{"compound": "MgIn2Ga6", "space_group": "P6/mmm", "method": "r2SCAN meta-GGA", "number of electrons outside the atoms per formula unit": 0.05}
{"compound": "La12Ni6Ag", "space_group": "Im-3", "method": "r2SCAN meta-GGA", "number of electrons outside the atoms per formula unit": 0.48}
{"compound": "Rb5Au2I", "space_group": "I4/mcm", "method": "r2SCAN meta-GGA", "number of electrons outside the atoms per formula unit": 0.16}
{"compound": "Y5Co2Ag", "space_group": "I4/mcm", "method": "r2SCAN meta-GGA", "number of electrons outside the atoms per formula unit": 0.03}